Computed values

r2SCAN gives Ir2B3 [P63/mmc] a worst-axis ρ0λ of 62.3 ×10⁻¹⁶ Ω m². r2SCAN predicts that NbPtAu [Cmcm] has a worst-axis ρ0λ of 22.0 ×10⁻¹⁶ Ω m². r2SCAN predicts that Ni5SnP [P4/mmm] has a worst-axis ρ0λ of 12.4 ×10⁻¹⁶ Ω m². r2SCAN predicts that Mg3Au2Al [Ibam] has a worst-axis ρ0λ of 16.3 ×10⁻¹⁶ Ω m². r2SCAN gives La2Pd4AgSn3 [P-4m2] a worst-axis ρ0λ of 24.6 ×10⁻¹⁶ Ω m². r2SCAN gives Ba3Au2 [R-3] a worst-axis ρ0λ of 44.1 ×10⁻¹⁶ Ω m² and a degree of spin polarization of the current of 6 %. r2SCAN gives SrMoCoP2 [I-4m2] a worst-axis ρ0λ of 57.0 ×10⁻¹⁶ Ω m². r2SCAN predicts that CaY2Ni4In2 [C2/m] has a worst-axis ρ0λ of 26.2 ×10⁻¹⁶ Ω m². r2SCAN predicts that Zr5CuZn4 [P4/mmm] has a worst-axis ρ0λ of 34.4 ×10⁻¹⁶ Ω m². r2SCAN gives NbWMo [P3m1] a worst-axis ρ0λ of 8.13 ×10⁻¹⁶ Ω m². r2SCAN gives TlSc3N2 [P6_3/mmc] a worst-axis ρ0λ of 231 ×10⁻¹⁶ Ω m². r²SCAN+rVV10 predicts that Ag2AuGeTe4 [I-42m] has a worst-axis ρ0λ of 32.4 ×10⁻¹⁶ Ω m². r2SCAN predicts that Ca5Au4Bi [P4/mmm] has a worst-axis ρ0λ of 28.9 ×10⁻¹⁶ Ω m². r²SCAN+rVV10 predicts that Y5Sb2Te2 [Cmce] has a worst-axis ρ0λ of 41.6 ×10⁻¹⁶ Ω m² and a degree of spin polarization of the current of -11 %. r²SCAN+rVV10 predicts that SnS [Amm2] has a worst-axis ρ0λ of 210 ×10⁻¹⁶ Ω m². r2SCAN gives In2Sn [C2/m] a worst-axis ρ0λ of 14.0 ×10⁻¹⁶ Ω m². r2SCAN gives BaCaPt2Ga4 [Amm2] a worst-axis ρ0λ of 21.9 ×10⁻¹⁶ Ω m². r2SCAN predicts that La5Mg2 [C2/m] has a worst-axis ρ0λ of 56.8 ×10⁻¹⁶ Ω m². r2SCAN predicts that RhIr3ZnB3 [Pmmm] has a worst-axis ρ0λ of 28.9 ×10⁻¹⁶ Ω m². r²SCAN+rVV10 gives Cu3InTe4 [P-4m2] a worst-axis ρ0λ of 60.9 ×10⁻¹⁶ Ω m². r2SCAN gives La4ZnGa3 [I4/mmm] a worst-axis ρ0λ of 23.6 ×10⁻¹⁶ Ω m². r2SCAN gives Ta3S5 [P1] a worst-axis ρ0λ of 647 ×10⁻¹⁶ Ω m². r2SCAN predicts that Y6In5Sn [Immm] has a worst-axis ρ0λ of 24.1 ×10⁻¹⁶ Ω m². r2SCAN gives Gd5Mg3 [P4/mmm] a worst-axis ρ0λ of 112 ×10⁻¹⁶ Ω m² and a degree of spin polarization of the current of -18 %. r2SCAN gives ErAuIn [P-62m] a worst-axis ρ0λ of 72.2 ×10⁻¹⁶ Ω m². r2SCAN gives Ag6Al [C2/m] a worst-axis ρ0λ of 12.0 ×10⁻¹⁶ Ω m². r2SCAN predicts that NbV5Cr6 [Immm] has a worst-axis ρ0λ of 9.69 ×10⁻¹⁶ Ω m² and a degree of spin polarization of the current of -19 %. r2SCAN gives Sc2MnIr3Si4 [P-4m2] a worst-axis ρ0λ of 40.5 ×10⁻¹⁶ Ω m². r²SCAN+rVV10 predicts that Y3BBi [Cmmm] has a worst-axis ρ0λ of 41.7 ×10⁻¹⁶ Ω m² and a degree of spin polarization of the current of 14 %. r2SCAN predicts that CaCu2GaS4 [I-42m] has a worst-axis ρ0λ of 273 ×10⁻¹⁶ Ω m². r2SCAN predicts that ZrCu2Zn3 [P6/mmm] has a worst-axis ρ0λ of 19.0 ×10⁻¹⁶ Ω m². r2SCAN predicts that Al2C [P-3m1] has a worst-axis ρ0λ of 26.5 ×10⁻¹⁶ Ω m².